DFT results

When In4GaP4Sb (Imm2) is calculated with r²SCAN, the calculated band gap is 0.44 eV.
We ran r²SCAN+SOC on electrons in ilmenite-type CuVO3 (R-3) (remark: The undoped crystal's own electrons and holes change the coefficient by 10 μV/K or more up to 10¹⁹ per cm³ at 600 K and up to 10²⁰ at 900 K, and the second set's often at heavier doping and lower temperature too. Those values hang on the gap, and on giving electrons and holes the same relaxation time. r2SCAN usually makes a gap too narrow. HSE06 gives these bands a gap of 1.43 eV) and found that its Seebeck coefficient at 600 K (doping 1e+18 per cm³) is -251 μV/K, its Seebeck coefficient at 600 K (doping 1e+19 per cm³) is -548 μV/K, its Seebeck coefficient at 600 K (doping 1e+20 per cm³) is -436 μV/K and its Seebeck coefficient at 600 K (doping 1e+21 per cm³) is -242 μV/K.
We ran r²SCAN on LaRhSb (Pnma) and found that its mean Bader basin volume (La) is 22.0 Å³, its mean Bader basin volume (Rh) is 22.8 Å³ and its mean Bader basin volume (Sb) is 25.7 Å³.
When the (100) surface of Cu3(AsO4)2 (P-1) (ending in half a plane of Cu over O, O, Cu, O and As, from the bulk band edges) is calculated with r²SCAN, the surface electron affinity is 5.53 eV.
When FO7Ta3 (Cmmm, No. 65) is calculated with r²SCAN, the nearest neighbours (Ta–O) is 1.90 Å and the nearest neighbours (Ta–F) is 1.95 Å.
When NpO6Pb2Tl2 (C2/m, No. 12) is calculated with r²SCAN+U, the other spins edge below the valence band top is 0.03 eV and the other spins edge above the conduction band bottom is 0.26 eV.
We ran r²SCAN on LaNNiP (P4/nmm, No. 129) and found that its states at the Fermi level is 0.34 per eV per atom.
When NaIn2GaI4 (P2/m) is calculated with r²SCAN, the energy of formation is -0.81 eV per atom.
When CuSe3SrY (Cmcm, No. 63) is calculated with HSE06+SOC, the undoped conductivity over relaxation time (a, 900 K) is 8.3e-05 ×10¹⁸ per Ω m s, the undoped conductivity over relaxation time (b, 900 K) is 3.6e-05 ×10¹⁸ per Ω m s and the undoped conductivity over relaxation time (c, 900 K) is 4.4e-05 ×10¹⁸ per Ω m s.
When CGeSi2 (Pmn21, No. 31) (ε_[010] = +1.2%, uniaxial) is calculated with HSE06, the density of states within about 0.2 eV of the Fermi level is 0.138 states/eV per atom.
We ran r²SCAN on a (1 1 2)-oriented surface of AgIn5La (P4/mmm, No. 123) (terminated by 2 In over LaAgIn) and found that its work function is 3.89 eV.
When InRh3Sc2 (P-3m1, No. 164) is calculated with r²SCAN, the reflectance (450 nm) is 38 %, the reflectance (550 nm) is 44 %, the reflectance (633 nm) is 53 % and the reflectance (650 nm) is 55 %.
We ran r²SCAN on Be6AsP3 (P-3m1) and found that its bulk modulus is 89 GPa.
We ran HSE06 on C14H12B2O4 (P21/c, No. 14) and found that its calculated band gap is 3.23 eV.
When Sc2CrTeO8 (Cmmm) is calculated with r²SCAN, the field gradient Vzz (Sc) is 2.65 ×10²¹ V/m², the field gradient's asymmetry (Sc) is 0.09, the quadrupole coupling size (Sc) is 14.1 MHz, the highest NQR line (Sc) is 3.02 MHz, the field gradient Vzz (Cr) is 12.5 ×10²¹ V/m² and the field gradient's asymmetry (Cr) is 0.09.
When As replacing Ge in GeO4Sr2 (Fddd, No. 70) is calculated with r²SCAN with HSE06 band edges, the emission width at 300 K (hole capture at charge -1) is 0.73 eV.
We ran r²SCAN+rVV10 on Ba2BiInSe5 (Cmc21, No. 36) and found that its field gradient Vzz (Bi) is -19.9 ×10²¹ V/m², its field gradient's asymmetry (Bi) is 0.02, its quadrupole coupling size (Bi) is 203 MHz, its highest NQR line (Bi) is 33.8 MHz, its field gradient Vzz (In) is 7.05 ×10²¹ V/m² and its field gradient's asymmetry (In) is 0.86.
When the Cd vacancy in CdTe2Zn (P-4m2, No. 115) is calculated with r²SCAN+rVV10 with HSE06 band edges, the transition level above valence band (-1/-2) is 0.58 eV and the transition level below conduction band (-1/-2) is 1.24 eV.
When the neutral Zn vacancy in GeIn2O6Zn (C2/m, No. 12) (40 atoms per supercell, pure elements as reference) is calculated with r²SCAN+SOC, the defect formation energy is 5.74 eV.
When CsF7Np2 (Amm2, No. 38) is calculated with r²SCAN+U, the largest spin moment within a sphere is 3.45 μB and the best other order less best altermagnet is -0.8 meV per magnetic atom.
When CoHf2O5 (P21/m) is calculated with r²SCAN+U, the largest atomic moment is 2.53 μB, the magnetisation is 0.00 T and the lead of parallel spins over the best other order is -29 meV per magnetic atom.
When a native Ba interstitial in Ba3O5Si (I4/mcm, No. 140) is calculated with HSE06 (remark: further charges may be stable), the transition level above valence band (+2/0) is 4.01 eV and the transition level below conduction band (+2/0) is 1.01 eV.
We ran HSE06 on Al3As5B2 (R3m, No. 160) (+1.2% biaxial strain parallel to (10-10)) and found that its lowest optical phonon at the zone centre (negative if imaginary) is 56.76 cm⁻¹.
When Au6Ga2Ge (C2/m) is calculated with r²SCAN, the interband ε2 (3 eV) is 7.8 and the interband ε2 (5 eV) is 5.2.
We ran PBEsol+DMFT on BCo6Hf2 (Fm-3m, No. 225) (ε_biax = +1.5% in the (001) plane, all other strains zero) and found that its largest lasting moment of a d shell in the paramagnet is 0.267 μB, its largest instantaneous moment of a d shell is 1.428 μB and its mass enhancement of the quasiparticles is 1.565.
We ran r²SCAN+rVV10 on AgBaPdSb2 (I-4m2, No. 119) and found that its unscreened plasma energy of free electrons is 4.03 eV, its lowest plasmon is 11.95 eV, its sunlight absorbed by an opaque piece is 52 %, its daylight through a 10 nm film is 37 %, its width of hyperbolic range is 0.00 eV and its mean interband ε2 from 800 to 2500 nm is 16.
We ran r²SCAN+D3(BJ) on α-NSe (under an applied pressure of 0.5 GPa) and found that its longest distance from N to its first shell of neighbours is 1.791 Å and its change in volume is -3.191 %.
We ran r²SCAN+U on Co2CuO8P2 (P-1, No. 2) (300 K) and found that its frequency below which heat is carried in 100 nm grains (50%) is 85 cm-1 and its frequency below which heat is carried in 100 nm grains (90%) is 189 cm-1.
We ran r²SCAN on C14 Be2Fe (P63/mmc, No. 194) and found that its electrons outside the atoms per formula unit is 1.99.
We ran r²SCAN on InRh4Sc3 (R-3m, No. 166) and found that its bulk modulus is 157 GPa.
We ran r²SCAN+U on Cu3LaO12Ti4 (Im-3, No. 204) and found that its states at the Fermi level per eV per atom of its element (La 5d) is 0.022, its states at the Fermi level per eV per atom of its element (La 4f) is 0.006, its states at the Fermi level per eV per atom of its element (Cu 3d) is 1.15, its states at the Fermi level per eV per atom of its element (Ti 3d) is 0.34 and its states at the Fermi level per eV per atom of its element (O 2p) is 0.079.
When Bi2MgF12 (P-1) is calculated with HSE06, the electronic permittivity is 2.35, the refractive index is 1.53, the birefringence is 0.012, the reflectance below the gap is 0.044 and the electronic polarisability is 14.7 Å³ per formula unit.